Calculated properties

PuK₂SbTe₄ (#10) was studied in HSE06, where its theoretical band-gap energy equals 1.57 eV.
vanadium ditelluride (#160) was studied in HSE06, where its theoretical band-gap energy equals 0.40 eV.
BaLaCuTe3 (Cmcm) was studied in HSE06, where its theoretical band-gap energy equals 1.36 eV.
Within HSE06, the (010) surface of Y2IrNi (P21/m) (4.1 Å film) is found to have a theoretical band-gap energy of 0.00 eV.
C₁₀H₁₂N₂O₁₀Zn₂ (#14) was studied in HSE06, where its theoretical band-gap energy equals 4.45 eV.
Cu₂CoAs₂O₈ (#2) was studied in r²SCAN+U, where its theoretical band-gap energy equals 1.88 eV.
The (001) surface of VNbO4 (C2/m) (18.7 Å film) was studied in HISS, where its theoretical band-gap energy equals 3.56 eV.
monoclinic hafnium molybdate (#15) (+2% (001) biaxial strain, out-of-plane dimension fixed) was studied in DD-r²SCANH+SOC, where its theoretical band-gap energy equals 5.26 eV.
LiScIrSb (F-43m) was studied in vdW-DF3-opt1, where its theoretical band-gap energy equals 0.72 eV.
Within HSE06+D3(BJ), AlGaPbBr6 (R3) (+0.5% uniaxial strain along [11-20]) is found to have a theoretical band-gap energy of 3.60 eV.
Experiment gives unstrained CaCuO2 (P4/mmm) a band gap of 1.5 eV. Within PBEsol+DMFT, CaCuO2 (P4/mmm) (-1.5% uniaxial strain along [110]) is found to have a theoretical band-gap energy of 0.00 eV.
InRh₄Y (#216) was studied in HSE06, where its theoretical band-gap energy equals 0.00 eV.